DFT results

| crystal | symmetry | method | result |
|---|---|---|---|
| Ag₂AlSn₃Ge₃ | P3̄m1 | r2SCAN meta-GGA | unit cell volume 1797 Å³; number of formula units Z 8; volume per atom 24.96 Å³ |
| LaTaPO | P4/nmm | HSE06 hybrid DFT | unit cell volume 148.8 Å³; number of atoms in the cell 8 |